## Cs2Ti2O5 (C2/m)
HSE06 results
computed E$_{gap}$: 5.17 eV

## SiGe (93.75% Ge)–SiGe (50% Ge) heterointerface, strained to Si$_{0.5}$Ge$_{0.5}$ (001)
HSE06+SOC results
conduction band offset ΔE$_c$ (positive if lower in Si$_{0.0625}$Ge$_{0.9375}$): -0.233 eV
valence band offset ΔE$_v$ (positive if lower in Si$_{0.5}$Ge$_{0.5}$): 0.460 eV
computed bandgap of Si$_{0.0625}$Ge$_{0.9375}$: 0.741 eV
computed bandgap of Si$_{0.5}$Ge$_{0.5}$: 0.968 eV

## Ca$_6$AsP$_2$I$_3$ (C2/m)
r2SCAN+rVV10 shifted to the HSE06 gap results
computed absorption edge offset above E$_g$: 0.34 eV
energy at which direct absorption first reaches 10 per micrometre: 2.95 eV
α$_{dir}$(589 nm): 0.00 per μm
ideal PCE at 0.5 μm absorber thickness (direct transitions only): 8.5 %

## MgSiO3 (Pbca), N on O's site, site 8c at 0.17 0.2 0.72, in the growth that favours it most
r2SCAN with HSE06 band edges results
remark: further charges may be stable
defect formation enthalpy with the Fermi energy at midgap: 1.70 eV

## C$_2$H$_6$Ag$_2$N$_{12}$ (C2/c)
HSE06 results
computed E$_g$^dir: 1.95 eV
computed band gap including spin-orbit coupling: 1.71 eV

## Zr$_2$Pt$_2$Zn$_{15}$ (R$\bar{3}$m)
r²SCAN results
computed E$_{gap}$: 0.00 eV

## Rb$_2$SnO$_2$ (P2$_1$2$_1$2$_1$)
HSE06 results
computed E$_g$^dir: 3.03 eV
computed band gap including spin-orbit coupling: 3.02 eV

## Li$_2$Mn$_2$As$_2$H (I4/mmm)
r²SCAN results
mean interband ε″ (800–2500 nm): 10

## Au$_3$Ag$_2$ (C2/m), P = 2 GPa
r²SCAN results
minimum optical phonon frequency ω$_{min}$ at the Γ point (imaginary modes negative): 61.76 cm-1

## α-Al$_2$O$_3$, F–Cl complex (F$_{O}$–Cl$_{O}$)
HSE06 results
remark: a lower state of Cl_O–F_O(+3) may be missing; shallow levels aren't counted
highest thermodynamically stable charge state: 3 e

## α-Ta(100) deposited on cubic TiN(100)
r2SCAN+rVV10 results
ideal work of separation (W$_{sep}$): 2.69 J/m²
shortest interatomic distance across the interface: 2.18 Å
work function of Ta minus that of TiN: 1.00 eV

## MgMn$_2$Rh$_2$O$_8$ (Imm2)
r2SCAN+U results
mean atomic volume: 11.2 Å3/atom

## NaLiPdO$_2$ (Imm2)
r²SCAN results
E$_{hull}$: 57 meV atom⁻¹
E$_{coh}$ per atom: 3.80 eV/atom
density ρ: 4.59 g/cm3

## BaIrAuBi$_2$ (P2$_1$/m)
r2SCAN+rVV10 results
CIELAB lightness L*: 74
a* (CIELAB colour): 0.00
b*: 3
C*$_{ab}$: 3

## TiN(001)/InP(001) interface with Se substituted for P, at a coverage of 1.43 × 10¹⁴ atoms cm⁻²
r²SCAN results
remark: the reference site may not be converged; a lone dopant may differ; an idealized interface; this method failed its lab check on Si and Ge
segregation energy E$_{seg}$ from the InP interior: -1.31 eV

## Ca$_2$Mg$_2$As$_2$O (I4/mmm)
r²SCAN results
average Ca vibrational frequency ω$_{av}$: 185 cm-1
average Mg vibrational frequency ω$_{av}$: 257 cm-1
average As vibrational frequency ω$_{av}$: 148 cm-1
average O vibrational frequency ω$_{av}$: 367 cm-1